DFT results

When Y2ScIrGa3Ge2 [No. 38] is calculated with r2SCAN, the Vzz(Ge) is -10.5 ×10²¹ V/m², the ηQ(Ge) is 0.14, the magnitude of the Ge quadrupole coupling constant is 49.7 MHz and the highest Ge NQR frequency is 8.28 MHz.
When cesium thallium mercury selenide (CsTlHgSe2) [No. 13] is calculated with r2SCAN+rVV10, the Vzz(Cs) is -2.81 ×10²¹ V/m², the ηQ(Cs) is 0.93, the magnitude of the Cs quadrupole coupling constant is 0.233 MHz, the highest Cs NQR frequency is 0.045 MHz, the Vzz(Tl) is 25.6 ×10²¹ V/m² and the ηQ(Tl) is 0.41.